With r2SCAN+rVV10 shifted to the HSE06 gap, we obtain for NaZrBr4 (No. 10) a refractive index at 589 nm (at 20° from a) of 1.91, a refractive index at 589 nm (at 23° from c) of 2.01 and a refractive index at 589 nm (along b) of 2.97.